Crystal	Symmetry	Method	RPA energy difference ΔE = E(AFM) − E(FM) [meV per magnetic atom]
VOF2 (vanadyl difluoride)	Cc	the RPA on the spins' coupling (on r²SCAN+U's orbitals)	-7